CdZn3S4 in P-43m; a model fitted to full electron-phonon transport (PBEsol, on bands fitted to HSE06's, with spin-orbit coupling); best power factor with holes, as a mean over directions, by a model fitted to full matrix elements 11 μW/(cm K²)